Computed values

We ran r2SCAN meta-GGA on the (001) surface of WNi9Zn2 in I4/mmm and found that its adsorption energy of whole N2 in r2SCAN is -0.67 eV.
When the (0 0 1) facet of WRh in #51 is calculated with r2SCAN meta-GGA, the adsorption energy of whole N2 in r2SCAN is -0.43 eV.